Ba21OSe6S8F12(2-1-14) surface in P31m by the study of a molecule's splitting in DFT (r²SCAN, on a path from the gas that only a learned potential relaxed) (remark: on the first side of (2−1−14)) → Ea(H2(g) dissociative adsorption, r2SCAN) 0 eV